Calculated properties

| Compound | Symmetry | System | Functional | Remark | Volume [Å³/atom] |
|---|---|---|---|---|---|
| Sn5SiP6 | Cm | - | rVV10 | doubtful: it relaxed to a cell whose proportions differ from the given one's by over 8% | 26.4 |
| HgP2 | P63/mmc, no. 194 | under an applied pressure of 2 GPa | r²SCAN+D3(BJ) | - | 21.1 |